Compound & Space group & System & Method & Remark & Result \\
\hline
pyrochlore Ir2Nd2O7 & - & - & r²SCAN & - & shear modulus μ 78 GPa; elastic modulus (E) 207 GPa \\
PuAcLi2F8 & I-4 & - & r²SCAN & - & dNN(Li–F) 1.90 angstrom; dNN(Pu–F) 2.37 angstrom; dNN(Ac–F) 2.48 angstrom \\
TlTi2Cl6 & C2/m & - & HSE06 & - & calculated minimum direct band gap 0.99 eV; calculated energy gap including spin-orbit interaction 0.99 eV \\
CuAu-I ordered In0.5Ga0.5As & - & (H_{i} + Te_{As}) complex, long-range-ordered alloy & r²SCAN & the host may rearrange around Te_As–H_i(0) & E(+2/0) - E_VBM 0.08 eV \\